| formula | space group | method | result |
|---|---|---|---|
| Ag3TaTe4 | P-43m | r2SCAN+rVV10 | conventional cell volume (8 atoms) 256.3 Å³ |
| Al3TiCo4 | Im-3m | PET-OMat-S (machine-learned potential) | conventional cell volume 191.9 Å³; number of formula units Z 2 |
| TaAlBiLiO6 | P4mm | MACE-MPA-0+D3(BJ) (machine-learned potential) | conventional cell volume 118.8 Å³; number of atoms in the cell 10 |
| FeCoMg3S5 | P1 | DFT-r2SCAN | conventional cell volume (Z = 1) 211.9 Å³ |
| erbium rhodium boride | P4_2/nmc | DFT-r2SCAN | conventional cell volume (Z = 2) 207.2 Å³ |
| AlGaLi2Se4 | I-42m | DFT-HSE06 | conventional cell volume 367.9 Å³; number of formula units Z 2 |
| InRbI4O12 | C2 | DFT-PBEsol | conventional cell volume (Z = 2) 614.5 Å³ |
| SnHgS3 | P2_1/m | r2SCAN+rVV10 | conventional cell volume 235.9 Å³; number of formula units Z 2; volume per atom 23.59 Å³ |
| Al3Ru2Nb | P4/mmm | DFT-PBEsol | conventional cell volume (Z = 1) 85.52 Å³ |
| PbSi | I-4m2 | DFT-PBEsol | conventional cell volume 93.45 Å³; number of formula units Z 2 |
| NbInBaO5 | C2/c | DFT-r2SCAN | conventional cell volume (Z = 4) 502.1 Å³ |
| Hf3TiO8 | P-4m2 | PET-OMAD-S (machine-learned potential) | conventional cell volume 126.9 Å³; number of formula units Z 1 |
| tin monoxide | P6_3mc | DFT (LDA) | conventional cell volume 76.82 Å³; number of atoms in the cell 4; volume per atom 19.21 Å³ |
| WHf2B2 | P4/mbm | revTPSS | conventional cell volume (10 atoms) 131.2 Å³ |
| face-centered cubic lithium | - | DFT-PBE | conventional cell volume 78.80 Å³; number of atoms in the cell 4; volume per atom 19.70 Å³ |
| wurtzite zinc oxide | - | DFT-PBE | conventional cell volume (Z = 2) 49.64 Å³; volume per atom 12.41 Å³ |
| zircon-type scandium phosphate | - | DFT-r2SCAN | conventional cell volume (Z = 4) 251.6 Å³ |
| PdIr4Nb5 | P4/mmm | PET-MAD-S 1.6 (machine-learned potential) | conventional cell volume (Z = 1) 160.4 Å³ |
| Sc2Ni | Fd-3m | DFT-r2SCAN | conventional cell volume (96 atoms) 1756 Å³; volume per atom 18.29 Å³ |
| BiCsO2 | Pbcm | r2SCAN+rVV10 | conventional cell volume (Z = 4) 382.1 Å³ |
| Ba2CoO3 | Immm | DFT-HSE06 | conventional cell volume 200.1 Å³; number of formula units Z 2 |
| NaSn | P4/mmm | DFT (LDA) | conventional cell volume 48.06 Å³; number of formula units Z 1 |
| ScAlN2 | R-3m | DFT-r2SCAN | conventional cell volume (hexagonal axes) 236.4 Å³; number of atoms in the cell 24; volume per atom 9.850 Å³ |
| V3MoO6 | R3 | PET-OMat-S (machine-learned potential) | conventional cell volume (hexagonal axes) 335.6 Å³; number of formula units Z 3; volume per atom 11.19 Å³ |